DFT results

tetragonal Ga1 In1 O3 (space group I4/mcm, no. 140) was studied in PET-OMat-S (machine-learned potential), where its unit cell volume (20 atoms) equals 226.1 Å³.
Within r²SCAN, SrBe2N2 (space group I4/mcm) is found to have a cell volume (20 atoms) of 237.0 Å³.